Calculated properties

Crystal	Symmetry	Method	Result
protactinium tin nitride (PaSnN)	P4/nmm	r2SCAN meta-GGA	Im ε$_{inter}$ at ħω = 0.5 eV 28; Im ε$_{inter}$ at ħω = 0.75 eV 25; Im ε$_{inter}$ at ħω = 1 eV 22; Im ε$_{inter}$ at ħω = 1.25 eV 20; Im ε$_{inter}$ at ħω = 1.5 eV 20; Im ε$_{inter}$ at ħω = 2 eV 23
intermetallic Ru$_5$Ga$_6$	Immm	r2SCAN meta-GGA	Im ε$_{inter}$ at ħω = 0.5 eV 71; Im ε$_{inter}$ at ħω = 0.75 eV 30; Im ε$_{inter}$ at ħω = 1 eV 23; Im ε$_{inter}$ at ħω = 1.25 eV 24; Im ε$_{inter}$ at ħω = 1.5 eV 23; Im ε$_{inter}$ at ħω = 2 eV 18
hafnium zinc nitride (Hf$_2$ZnN)	Cmcm	r2SCAN meta-GGA	Im ε$_{inter}$ at ħω = 0.5 eV 29; Im ε$_{inter}$ at ħω = 0.75 eV 35; Im ε$_{inter}$ at ħω = 1 eV 33; Im ε$_{inter}$ at ħω = 1.25 eV 27; Im ε$_{inter}$ at ħω = 1.5 eV 21; Im ε$_{inter}$ at ħω = 2 eV 22
NiMnTe	F-43m	r2SCAN meta-GGA	Im ε$_{inter}$ at ħω = 0.5 eV 1.8; Im ε$_{inter}$ at ħω = 0.75 eV 1.7; Im ε$_{inter}$ at ħω = 1 eV 2.2; Im ε$_{inter}$ at ħω = 1.25 eV 5.5; Im ε$_{inter}$ at ħω = 1.5 eV 13; Im ε$_{inter}$ at ħω = 2 eV 12
intermetallic HfAgZn	P-6m2	r2SCAN meta-GGA	Im ε$_{inter}$ at ħω = 3 eV 11; Im ε$_{inter}$ at ħω = 5 eV 8.0
La2RhIrAl4	Amm2	r2SCAN meta-GGA	Im ε$_{inter}$ at ħω = 3 eV 13; Im ε$_{inter}$ at ħω = 5 eV 7.0
rubidium mercury fluoride (Rb$_3$Hg$_4$F$_{12}$)	Im-3	r2SCAN meta-GGA	Im ε$_{inter}$ at ħω = 3 eV 0.01; Im ε$_{inter}$ at ħω = 5 eV 3.0
niobium beryllium boride (Nb$_2$BeB)	Amm2	r2SCAN meta-GGA	Im ε$_{inter}$ at ħω = 0.5 eV 50; Im ε$_{inter}$ at ħω = 0.75 eV 22; Im ε$_{inter}$ at ħω = 1 eV 19; Im ε$_{inter}$ at ħω = 1.25 eV 20; Im ε$_{inter}$ at ħω = 1.5 eV 22; Im ε$_{inter}$ at ħω = 2 eV 20
In6Ga2Sn	C2/m	r2SCAN meta-GGA	Im ε$_{inter}$ at ħω = 3 eV 5.4; Im ε$_{inter}$ at ħω = 5 eV 1.2
ruthenium bromide (RuBr$_3$)	P6$_3$/mcm	r2SCAN+rVV10	Im ε$_{inter}$ at ħω = 0.5 eV 2.8; Im ε$_{inter}$ at ħω = 0.75 eV 0.84; Im ε$_{inter}$ at ħω = 1 eV 0.36; Im ε$_{inter}$ at ħω = 1.25 eV 0.41; Im ε$_{inter}$ at ħω = 1.5 eV 1.2; Im ε$_{inter}$ at ħω = 2 eV 3.1
iridium aluminum boride (Ir$_2$AlB$_2$)	I4/mmm	r2SCAN meta-GGA	Im ε$_{inter}$ at ħω = 0.5 eV 12; Im ε$_{inter}$ at ħω = 0.75 eV 9.0; Im ε$_{inter}$ at ħω = 1 eV 9.2; Im ε$_{inter}$ at ħω = 1.25 eV 6.1; Im ε$_{inter}$ at ħω = 1.5 eV 4.9; Im ε$_{inter}$ at ħω = 2 eV 4.0
intermetallic CaZnAl$_3$	I4mm	r2SCAN meta-GGA	Im ε$_{inter}$ at ħω = 3 eV 25; Im ε$_{inter}$ at ħω = 5 eV 4.3
HoRuSi	Pnma	r2SCAN meta-GGA	Im ε$_{inter}$ at ħω = 0.5 eV 42; Im ε$_{inter}$ at ħω = 0.75 eV 31; Im ε$_{inter}$ at ħω = 1 eV 24; Im ε$_{inter}$ at ħω = 1.25 eV 22; Im ε$_{inter}$ at ħω = 1.5 eV 19; Im ε$_{inter}$ at ħω = 2 eV 18
copper zirconium telluride (Cu$_3$ZrTe$_4$)	P-43m	r2SCAN+rVV10	Im ε$_{inter}$ at ħω = 0.5 eV 14; Im ε$_{inter}$ at ħω = 0.75 eV 4.6; Im ε$_{inter}$ at ħω = 1 eV 3.9; Im ε$_{inter}$ at ħω = 1.25 eV 2.3; Im ε$_{inter}$ at ħω = 1.5 eV 1.7; Im ε$_{inter}$ at ħω = 2 eV 0.55
intermetallic Mg$_2$IrIn	I-4m2	r2SCAN meta-GGA	Im ε$_{inter}$ at ħω = 0.5 eV 14; Im ε$_{inter}$ at ħω = 0.75 eV 19; Im ε$_{inter}$ at ħω = 1 eV 11; Im ε$_{inter}$ at ħω = 1.25 eV 8.5; Im ε$_{inter}$ at ħω = 1.5 eV 10; Im ε$_{inter}$ at ħω = 2 eV 17
iron gallium germanide (Fe$_6$GaGe)	P4/mmm	r2SCAN meta-GGA	Im ε$_{inter}$ at ħω = 3 eV 13; Im ε$_{inter}$ at ħω = 5 eV 7.6
La2Cu4Sn3Ge	P-4m2	r2SCAN meta-GGA	Im ε$_{inter}$ at ħω = 3 eV 14; Im ε$_{inter}$ at ħω = 5 eV 7.9
intermetallic Mg$_5$InSn$_3$	P6$_3$/mcm	r2SCAN meta-GGA	Im ε$_{inter}$ at ħω = 0.5 eV 127; Im ε$_{inter}$ at ħω = 0.75 eV 110; Im ε$_{inter}$ at ħω = 1 eV 76; Im ε$_{inter}$ at ħω = 1.25 eV 60; Im ε$_{inter}$ at ħω = 1.5 eV 43; Im ε$_{inter}$ at ħω = 2 eV 27
La$_6$N$_2$Se$_3$S	C2/m	r2SCAN meta-GGA	Im ε$_{inter}$ at ħω = 3 eV 3.1; Im ε$_{inter}$ at ħω = 5 eV 6.4
intermetallic La$_2$RuIr$_3$	P6$_3$/mmc	r2SCAN meta-GGA	Im ε$_{inter}$ at ħω = 3 eV 21; Im ε$_{inter}$ at ħω = 5 eV 10
Pt5Zn4In	P4/mmm	r2SCAN meta-GGA	Im ε$_{inter}$ at ħω = 3 eV 12; Im ε$_{inter}$ at ħω = 5 eV 6.8
europium indium phosphide (Eu$_3$In$_2$P$_4$)	Pnnm	r2SCAN+rVV10	Im ε$_{inter}$ at ħω = 3 eV 11; Im ε$_{inter}$ at ħω = 5 eV 10
lanthanum manganese germanide (LaMn$_3$Ge$_2$)	P6$_3$/mmc	r2SCAN meta-GGA	Im ε$_{inter}$ at ħω = 0.5 eV 38; Im ε$_{inter}$ at ħω = 0.75 eV 25; Im ε$_{inter}$ at ħω = 1 eV 22; Im ε$_{inter}$ at ħω = 1.25 eV 18; Im ε$_{inter}$ at ħω = 1.5 eV 17; Im ε$_{inter}$ at ħω = 2 eV 13
intermetallic La$_5$RuGa$_2$	Pbam	r2SCAN meta-GGA	Im ε$_{inter}$ at ħω = 3 eV 12; Im ε$_{inter}$ at ħω = 5 eV 7.0